First-principles data

Crystal & Symmetry & Functional & Sizes of spin moments (with spin-orbit coupling, V) [μB] \\
\hline
VSbO$_{4}$ & No. 14 & r²SCAN & 1.52 \\
La$_{2}$VPt$_{3}$Si$_{4}$ & No. 115 & r²SCAN & 1.93 \\